SrCu (I4/mmm, no. 139) by DFT-HSE06 => conventional cell volume (16 atoms) 542.5 Å³
ZrSn3S8 (Cm, no. 8) by rev-vdW-DF2 => cell volume 553.7 Å³, number of formula units Z 2
GeS2 (Ibam, no. 72) by rVV10 => unit cell volume 310.7 Å³, number of formula units Z 4
fcc Ir (Fm-3m) by DFT-PBE => unit cell volume 57.98 Å³, number of atoms in the cell 4
TaCr4C5 (R-3m, no. 166) by DFT-PBEsol => cell volume V (hexagonal axes, 30 atoms) 262.5 Å³
Hf2O3(TeO3) (P2_1/c, no. 14) by r²SCAN+rVV10 => volume of the conventional unit cell 438.8 Å³, number of formula units Z 4, volume per atom 12.19 Å³
SrPt3In2 (P6/mmm, no. 191) by rev-vdW-DF2 => unit cell volume 127.7 Å³, number of atoms in the cell 6
ScAgSn (F-43m, no. 216) by DFT-r2SCAN => cell volume 272.2 Å³, number of atoms in the cell 12, volume per atom 22.68 Å³
Pb6CdSe7 (I4/mmm) by MACE-MPA-0 (machine-learned potential) => unit cell volume (Z = 2) 822.7 Å³
Na8Cu5O10 (Cm, no. 8) by DFT-r2SCAN => unit cell volume (Z = 2) 599.4 Å³
orthorhombic SrPbO3 by PBE0 => cell volume V (20 atoms) 290.8 Å³, volume per atom 14.54 Å³
CsRbKAuPb3Sn (P2_1/m, no. 11) by r²SCAN+rVV10 => unit cell volume 624.6 Å³, number of formula units Z 2